Computed values

At the r2SCAN+rVV10 level, Sr₃SnN (#221) shows a vibrational entropy (50 K) of 32.0 J/(mol K), a vibrational entropy (100 K) of 83.0 J/(mol K), a vibrational entropy (200 K) of 154.5 J/(mol K), a vibrational entropy (298 K) of 200.5 J/(mol K), a vibrational entropy (600 K) of 285.5 J/(mol K) and a vibrational entropy (1000 K) of 349.0 J/(mol K).
According to DFT-r2SCAN, MgTiRhAl (#216) has a vibrational entropy (50 K) of 5.2 J/(mol K), a vibrational entropy (100 K) of 25.2 J/(mol K), a vibrational entropy (200 K) of 68.4 J/(mol K), a vibrational entropy (298 K) of 101.6 J/(mol K), a vibrational entropy (600 K) of 166.8 J/(mol K) and a vibrational entropy (1000 K) of 216.8 J/(mol K).
According to DFT-r2SCAN, BaGaF₅ (#19) has a vibrational entropy (50 K) of 18.2 J/(mol K), a vibrational entropy (100 K) of 56.7 J/(mol K), a vibrational entropy (200 K) of 128.8 J/(mol K), a vibrational entropy (298 K) of 184.8 J/(mol K), a vibrational entropy (600 K) of 296.1 J/(mol K) and a vibrational entropy (1000 K) of 382.9 J/(mol K).
According to DFT-r2SCAN, NiCoCr₄S₈ (#216) has a vibrational entropy (50 K) of 17 J/(mol K), a vibrational entropy (100 K) of 77 J/(mol K), a vibrational entropy (200 K) of 221 J/(mol K), a vibrational entropy (298 K) of 336 J/(mol K), a vibrational entropy (600 K) of 564 J/(mol K) and a vibrational entropy (1000 K) of 738 J/(mol K).
According to DFT-r2SCAN, YbHCl (#129) has a vibrational entropy (50 K) of 11.1 J/(mol K), a vibrational entropy (100 K) of 31.2 J/(mol K), a vibrational entropy (200 K) of 60.9 J/(mol K), a vibrational entropy (298 K) of 80.7 J/(mol K), a vibrational entropy (600 K) of 122.4 J/(mol K) and a vibrational entropy (1000 K) of 157.5 J/(mol K).
According to DFT-r2SCAN, AgAuAl₂O₄ (#187) has a vibrational entropy (50 K) of 11.2 J/(mol K), a vibrational entropy (100 K) of 37.6 J/(mol K), a vibrational entropy (200 K) of 93.6 J/(mol K), a vibrational entropy (298 K) of 144.8 J/(mol K), a vibrational entropy (600 K) of 262.4 J/(mol K) and a vibrational entropy (1000 K) of 359.2 J/(mol K).
According to r2SCAN+rVV10, AsS₂ (#4) has a vibrational entropy (50 K) of 11.7 J/(mol K), a vibrational entropy (100 K) of 31.8 J/(mol K), a vibrational entropy (200 K) of 66.6 J/(mol K), a vibrational entropy (298 K) of 92.1 J/(mol K), a vibrational entropy (600 K) of 141.3 J/(mol K) and a vibrational entropy (1000 K) of 178.8 J/(mol K).
According to DFT-r2SCAN, Sr₂NbN₃ (#15) has a vibrational entropy (50 K) of 13.2 J/(mol K), a vibrational entropy (100 K) of 45.6 J/(mol K), a vibrational entropy (200 K) of 105.0 J/(mol K), a vibrational entropy (298 K) of 150.0 J/(mol K), a vibrational entropy (600 K) of 242.4 J/(mol K) and a vibrational entropy (1000 K) of 315.6 J/(mol K).